First-principles data

crystal & symmetry & functional & result \\
\hline
CaSe$_2$ & Cmcm & SevenNet-l3i5 (machine-learned potential) & unit cell volume (12 atoms) 321.9 Å³ \\
Zr$_{48}$CrSi$_{15}$ & P1 & DFT-LDA & unit cell volume (Z = 1) 1247 Å³; volume per atom 19.48 Å³ \\
KBaBi$_2$O$_6$ & Fm$\bar{3}$m & r²SCAN & unit cell volume 623.2 Å³; number of formula units Z 4 \\
Cu$_5$Au$_3$In & Imm2 & PET-MAD-S 1.6 (machine-learned potential) & unit cell volume (18 atoms) 264.3 Å³ \\
CuAu-ordered GaInP2 & P-4m2 & GGA-PBE & unit cell volume 94.16 Å³; number of atoms in the cell 4; volume per atom 23.54 Å³ \\
NaLiWCl$_6$ & P$\bar{3}$1c & r²SCAN+U & unit cell volume (Z = 2) 427.5 Å³ \\
GdBi2O4Cl & P4/mmm & r²SCAN & unit cell volume (Z = 1) 136.2 Å³ \\
DyCuO$_3$ & Pnma & r²SCAN+U & unit cell volume 214.6 Å³; number of formula units Z 4; volume per atom 10.73 Å³ \\
Na$_2$La$_2$SbCl$_5$ & I4/mmm & PBEsol+D3(BJ) & unit cell volume 632.8 Å³; number of formula units Z 2 \\
Ga$_5$AlAs$_4$Sb$_2$ & P3m1 & GGA-PBEsol & unit cell volume 296.0 Å³; number of atoms in the cell 12; volume per atom 24.67 Å³ \\
In$_3$PBi$_2$ & P3m1 & PET-MAD-S 1.6 (machine-learned potential) & unit cell volume 203.2 Å³; number of atoms in the cell 6 \\
Al4N3P & Amm2 & r²SCAN & unit cell volume 201.7 Å³; number of formula units Z 2 \\
Ca$_6$Ir$_2$Ge & I4/mcm & r²SCAN & unit cell volume (36 atoms) 970.2 Å³ \\
SrAs$_3$ & C2/m & GGA-PBEsol & unit cell volume 387.4 Å³; number of atoms in the cell 16; volume per atom 24.21 Å³ \\
MgCd$_2$Zn$_3$S$_6$ & P3m1 & r²SCAN & unit cell volume 263.2 Å³; number of formula units Z 1 \\
C₁₂H₈Br₂AuN₄ & No. 2 & DFT-LDA & unit cell volume 302.7 Å³; number of formula units Z 1 \\